First-principles data

- FeCo3 in P-3m1, (10-10) surface, 8.5 Å film: SevenNet-l3i5 (machine-learned potential) surface energy per unit area 2.15 J/m²
- (101)-oriented KCaCdAlS4 surface in Pc: r2SCAN meta-GGA surface energy per unit area 0.51 J/m²
- (111)-oriented Sr2V3O9 surface in Cc: r2SCAN meta-GGA (remark: may be polar) surface energy per unit area 0.72 J/m²
- (10-10)-oriented Sr2Au6Ge3 surface in P-62m: r2SCAN meta-GGA surface energy per unit area 0.73 J/m²
- (001)-oriented HfTi4N6 surface in Cmcm: r2SCAN meta-GGA surface energy per unit area 1.81 J/m²
- (110)-oriented Sc2HfPd3Ge3 surface in Amm2, 7.3 Å thick: DFT (PBEsol) surface energy per unit area 1.97 J/m²
- (100)-oriented luzonite-type InGa3P4 surface: r2SCAN meta-GGA surface energy per unit area 1.09 J/m²
- antiperovskite MgCo3C in Pm-3m, (210) surface: DFT (PBEsol) surface energy per unit area 2.71 J/m²
- (331)-oriented G-phase Ta6Ni16Ge7 surface, spin-unpolarized: r2SCAN meta-GGA surface energy per unit area 2.20 J/m²
- CuInSn in F-43m, (110) surface, 17.8 Å film: r2SCAN meta-GGA surface energy per unit area 0.64 J/m²
- TiGa in I41/amd, (001) surface, 19.2 Å film: CHGNet 0.3.0 (machine-learned potential) surface energy per unit area 1.13 J/m²
- (10-10)-oriented EuAl3 surface in P63/mmc: r2SCAN meta-GGA surface energy per unit area 0.99 J/m²
- La2ZrO5 in Pnma, (101) surface: r2SCAN meta-GGA surface energy per unit area 0.96 J/m²
- (116)-oriented VW surface in Imma: r2SCAN meta-GGA surface energy per unit area 3.48 J/m²
- (0001)-oriented LiZnGe surface in P-6m2: r2SCAN meta-GGA surface energy per unit area 0.48 J/m²
- (10-1)-oriented SrLa8Ir5 surface in C2/m: r2SCAN meta-GGA (remark: perhaps lowered by a distortion) surface energy per unit area 0.63 J/m²